Task: estimate the DFT (LDA) result for 1T-NbSe2 (space group P-3m1) (+2.4% uniaxial strain along [11-20], other dimensions held).
Answer: density of states within about 0.2 eV of the Fermi level 0.571 states/eV per atom, mean Fermi velocity 4.844 10⁵ m/s, energy relative to the unstrained cell 5.481 meV/atom and uniaxial stress, positive in tension 3.463 GPa